{"formula": "F6 Fe1 Zr1", "sg": "P1̄", "xc": "r2SCAN+U", "E_hull [meV/atom]": 20, "calculated density [g/cm3]": 3.48}
{"formula": "Mn1 O4 Rh1", "sg": "I4₁md", "xc": "r2SCAN", "modulus of rigidity (G) [GPa]": 112, "elastic modulus (E) [GPa]": 293}
{"formula": "tetragonal BaO2", "sg": "I4/mmm", "case": "-3% biaxial strain in the (110) plane", "xc": "G0W0+BSE", "lowest direct exciton binding energy [eV]": 0.592, "BSE refractive index at 589 nm": 1.879, "expt.": "unstrained BaO2 (I4/mmm): refractive index 1.85 (at 589 nm, greatest principal value)"}
{"formula": "Ca3 O1 Zn1", "sg": "Pm3̄m", "xc": "SevenNet-0 (machine-learned potential)", "cell volume per atom [A^3/atom]": 22.7}
{"formula": "CaSeO₃·6H₂O", "sg": "R3", "xc": "HSE06", "computed band gap [eV]": 6.72}
{"formula": "Ac2 Ce1 K3 Se6", "sg": "C2/m", "xc": "r2SCAN+rVV10", "absolute difference between majority- and minority-spin VBM energies [eV]": 1.52, "fully spin-polarised energy range at the bottom of the conduction band [eV]": 0.18}
{"formula": "Cl2 Cr1 Cs2 I2", "sg": "Cmce", "xc": "r2SCAN+U+rVV10", "magnitude of the Cr spin magnetic moment with spin-orbit coupling [μB]": 3.49, "net spin magnetic moment including spin–orbit interaction [μB per formula unit]": 4.00}
{"formula": "Cl8 Co2 Cs3 K1", "sg": "P3̄m1", "xc": "r2SCAN+U+rVV10", "ab-plane hole mass [m_e]": 35}